r²SCAN+rVV10 gives Sc2CuGa3 (Pmm2) a bulk modulus B0 of 99 GPa. r²SCAN predicts that Zr3Ca5F22 (P2_12_12, orthorhombic) has an average Bader volume per Ca atom of 11.5 Å3, an average Bader volume per Zr atom of 9.2 Å3 and an average Bader volume per F atom of 12.7 Å3. r²SCAN predicts that AlRuCoV (F-43m, cubic) has an E_f of -0.53 eV per atom. GFN1-xTB (tight binding) gives Ga5P2As2Sb (I-4m2) a G_VRH of 28.96 GPa, a Young's modulus (Voigt–Reuss–Hill average) of 75.03 GPa, a stiffness matrix element C11 of 105.5 GPa, a stiffness matrix element C12 of 30.57 GPa, a stiffness matrix element C13 of 46.69 GPa and a stiffness matrix element C33 of 91.21 GPa.